Simulation summary

formula; space group; theory; result
Ti₃RhAl₂C; Fd3̄m; r2SCAN; "unit cell volume 1544 Å³; number of atoms in the cell 112"
zirconium orthosilicate (ZrSiO₄); R3̄m; LAK; "volume of the conventional unit cell (hexagonal axes) 173.5 Å³; number of atoms in the cell 18; volume per atom 9.641 Å³"
Ni₃Bi₂Se₂; R3̄m; r2SCAN+rVV10; "unit cell volume (hexagonal axes) 390.8 Å³; number of formula units Z 3"
Cr₇Ge; I4/mmm; r2SCAN; volume of the conventional unit cell (16 atoms) 208.2 Å³
ordered Mg₀.₂₅Cd₀.₂₅Zn₀.₅O; P4̄2m; mBEEF; "unit-cell volume 104.4 Å³; number of atoms in the cell 8"
GdSBr; P4/nmm; r2SCAN; unit cell volume (6 atoms) 143.6 Å³
Ti₂Nb₄Ni₉; Cm; PBEsol; "volume of the conventional unit cell (Z = 2) 387.3 Å³; volume per atom 12.91 Å³"
Ge2As3P; Cm; HSE06; "unit-cell volume 307.6 Å³; number of atoms in the cell 12"